crystal, symmetry, theory, result
Tl2LaPuSe4, "P2/m, monoclinic", r2SCAN+rVV10, "electrons per atom (filled shells, Pu 6d) 2.0; electrons per atom (filled shells, Pu 5f) 5.3; band centre from the valence band top (filled shells, Pu 5f) -0.60 eV; electrons per atom (filled shells, Se 4p) 4.5; band centre from the valence band top (filled shells, Se 4p) -2.31 eV"
Rb2Zn3RuF12, "R-3m, rhombohedral", r2SCAN meta-GGA, volume 16 Å³ per atom